Calculated properties

1. Mg3Al2Si3O12 in Ia-3d, No. 230, cerium at the magnesium position (Ce_Mg): HSE06 trap level Et − Ev (+2/+1) 2.57 eV, trap depth Ec − Et (+2/+1) 4.49 eV, trap level Et − Ev (+1/-1) 6.47 eV, trap depth Ec − Et (+1/-1) 0.59 eV
2. Bi4Ta2O11 in P-1, Cl on O's site, site 2i at 0.09 0.61 0.12: r²SCAN with HSE06 band edges trap level Et − Ev (+1/-1) 3.06 eV, trap depth Ec − Et (+1/-1) 1.00 eV
3. wurtzite ZnO in P6_3mc, No. 186, lithium at the zinc position complexed with silver at the zinc position (Li_Zn–Ag_Zn): r2SCAN trap level Et − Ev (0/-1) 0.17 eV, trap level Et − Ev (-1/-2) 1.04 eV
4. MgCN2 in P6_3/mmc, No. 194, magnesium self-interstitial (Mg_i): HSE06 trap level Et − Ev (+2/+1) 2.13 eV, trap depth Ec − Et (+2/+1) 2.84 eV
5. Li3BS3 in Pnma, No. 62, beryllium at the boron position (Be_B): r²SCAN with HSE06 band edges trap level Et − Ev (0/-1) 1.35 eV, trap depth Ec − Et (0/-1) 2.79 eV
6. SrCuSbOSe2 in P21/m, La on Sr's site: r²SCAN with HSE06 band edges trap level Et − Ev (+1/-1) 1.51 eV, trap depth Ec − Et (+1/-1) 0.35 eV
7. tetragonal rutile SnO2, tin vacancy (V_Sn): PBE0 (remark: v_Sn(-4) may not be converged; v_Sn can rearrange into a lower defect) trap level Et − Ev (-3/-4) 2.85 eV
8. Cd2SnGeP4 in I-4, No. 82, aluminum at the germanium position (Al_Ge): HSE06 (remark: further charges may be stable) trap level Et − Ev (+1/-1) 0.12 eV, trap depth Ec − Et (+1/-1) 1.28 eV
9. BiSb3Te6 in P2_1/m, No. 11, tellurium vacancy (V_Te), site 2e at 0.57 0.25 0.89: DD-RSH-CAM (remark: further charges may be stable) trap level Et − Ev (+2/0) 0.33 eV, trap depth Ec − Et (+2/0) 0.19 eV
10. c-Si, substitutional nitrogen complexed with substitutional aluminum (N_Si–Al_Si): r2SCAN trap level Et − Ev (0/-1) 0.73 eV
11. Ga2Te3 in Cc, No. 9, magnesium at the gallium position (Mg_Ga), site 4a at 0 0.09 0: HSE06 trap level Et − Ev (0/-1) 0.03 eV, trap depth Ec − Et (0/-1) 1.32 eV
12. melt-quenched amorphous ZrO2, bromine at the oxygen position (Br_O), mean over sites: HSE06 (remark: this method failed its lab check; a learned potential made the glass) trap level Et − Ev (+1/0) 4.54 eV, trap depth Ec − Et (+1/0) 0.67 eV, trap level Et − Ev (0/-1) 4.49 eV, trap depth Ec − Et (0/-1) 0.72 eV
13. AlN in P4_2/mnm, No. 136, hydrogen interstitial (H_i): HSE06 trap level Et − Ev (+1/-1) 3.39 eV, trap depth Ec − Et (+1/-1) 1.82 eV
14. Ta2FePtSn2 in I-42d, Sn vacancy: r²SCAN with HSE06 band edges trap level Et − Ev (-1/-2) 0.76 eV, trap depth Ec − Et (-1/-2) 0.64 eV, trap level Et − Ev (-2/-3) 0.86 eV, trap depth Ec − Et (-2/-3) 0.54 eV, trap level Et − Ev (-3/-4) 0.95 eV, trap depth Ec − Et (-3/-4) 0.45 eV
15. KNaLaNbO5 in P4/nmm, No. 129, sodium vacancy (V_Na): r²SCAN with HSE06 band edges trap level Et − Ev (0/-1) 1.30 eV, trap depth Ec − Et (0/-1) 3.77 eV
16. AgZn2InTe4 in I-42m, No. 121, magnesium at the indium position (Mg_In): r²SCAN+rVV10 with HSE06 band edges trap level Et − Ev (0/-1) 0.05 eV, trap depth Ec − Et (0/-1) 1.48 eV
17. ordered Sc0.125Al0.875N in Cm, No. 8, carbon at the nitrogen position (C_N), site 4b at 0.03 0.26 0.18: r²SCAN with HSE06 band edges (remark: further charges may be stable) trap level Et − Ev (+3/+1) 0.82 eV, trap depth Ec − Et (+3/+1) 4.52 eV, trap level Et − Ev (+1/0) 0.84 eV, trap depth Ec − Et (+1/0) 4.51 eV, trap level Et − Ev (0/-1) 2.62 eV, trap depth Ec − Et (0/-1) 2.72 eV
18. Ba4MgSi2N6 in Fddd, No. 70, lanthanum at the barium position (La_Ba), site 16g at 0.12 0.12 0.29: DD-RSH-CAM (remark: further charges may be stable) trap level Et − Ev (+1/0) 3.03 eV, trap depth Ec − Et (+1/0) 0.02 eV
19. Cs5BiMo4O16 in C2/c, No. 15, niobium at the molybdenum position (Nb_Mo), site 8f at 0.21 0.31 0.64: r²SCAN with HSE06 band edges (remark: further charges may be stable) trap level Et − Ev (+2/+1) 0.76 eV, trap depth Ec − Et (+2/+1) 4.12 eV, trap level Et − Ev (0/-1) 1.50 eV, trap depth Ec − Et (0/-1) 3.37 eV
20. Zn2GeSiN4 in I-4, No. 82, hydrogen interstitial (H_i): HSE06 trap level Et − Ev (+1/-1) 3.32 eV, trap depth Ec − Et (+1/-1) 0.68 eV
21. rock-salt CdS in Fm-3m, No. 225, cadmium on the sulfur site (Cd_S): r²SCAN with HSE06 band edges trap level Et − Ev (+2/+1) 1.22 eV, trap depth Ec − Et (+2/+1) 0.02 eV, trap level Et − Ev (+1/0) 1.23 eV, trap depth Ec − Et (+1/0) 0.00 eV
22. fergusonite LuTaO4 in C2/c, No. 15, nitrogen at the oxygen position (N_O), site 8f at 0.25 0.47 0.22: r²SCAN with HSE06 band edges trap level Et − Ev (+3/+2) 1.05 eV, trap depth Ec − Et (+3/+2) 4.67 eV, trap level Et − Ev (0/-1) 1.85 eV, trap depth Ec − Et (0/-1) 3.87 eV
23. melt-quenched amorphous GeO2, zinc at the germanium position (Zn_Ge), mean over sites: HSE06 (remark: this method failed its lab check; a learned potential made the glass) trap level Et − Ev (0/-1) 3.14 eV, trap depth Ec − Et (0/-1) 2.08 eV, trap level Et − Ev (-1/-2) 2.86 eV, trap depth Ec − Et (-1/-2) 2.36 eV, trap level Et − Ev (0/-2) 3.00 eV, trap depth Ec − Et (0/-2) 2.22 eV
24. Y3TaO7 in C222_1, No. 20, titanium at the tantalum position (Ti_Ta): HSE06 trap level Et − Ev (+1/-1) 1.02 eV, trap depth Ec − Et (+1/-1) 4.13 eV, trap level Et − Ev (-1/-2) 4.00 eV, trap depth Ec − Et (-1/-2) 1.14 eV